## FeCuCl₄ (space group P4̄2c)
PBE results
cell volume V: 326.9 Å³
number of atoms in the cell: 12

## La5Ru2Ag2 (space group Cmce)
r2SCAN results
unit cell volume: 986.0 Å³
number of formula units Z: 4

## MgBa₃Se₄ (space group Pm3̄m)
PET-OMAD-S (machine-learned potential) results
unit-cell volume (Z = 1): 260.4 Å³
volume per atom: 32.54 Å³

## Cs2Be2Br3Cl3 (space group P1)
optPBE-vdW results
cell volume (10 atoms): 314.9 Å³

## PuGeO₄ (space group I4₁/a)
r2SCAN+U results
unit cell volume (Z = 4): 285.4 Å³

## AlBNP (space group P3m1)
PBE results
volume of the unit cell: 46.55 Å³
number of atoms in the cell: 4
volume per atom: 11.64 Å³

## SnZr₅Sb₂ (space group I4/mcm)
r2SCAN results
unit cell volume: 713.6 Å³
number of formula units Z: 4
volume per atom: 22.30 Å³

## In₂IBr (space group C2/m)
r2SCAN results
conventional cell volume: 565.0 Å³
number of formula units Z: 4

## InCuHo (space group P6̄2m)
r2SCAN results
volume of the conventional unit cell: 184.3 Å³
number of formula units Z: 3

## SnCdTe₃ (space group R3m)
PET-OMat-S (machine-learned potential) results
unit cell volume (hexagonal axes): 461.8 Å³
number of atoms in the cell: 15

## SrBiBS4 (space group C2/m)
r2SCAN results
unit-cell volume (28 atoms): 666.0 Å³

## Mg2Hf2Ti (space group I4/mmm)
r2SCAN results
unit-cell volume (Z = 2): 212.4 Å³